Computed values

We ran DFT (r2SCAN+U) on FeRuO4 [I4_1md, tetragonal] (start: r²SCAN+U) and found that its E_g (r2SCAN+U starting point of G0W0) is 0.33 eV.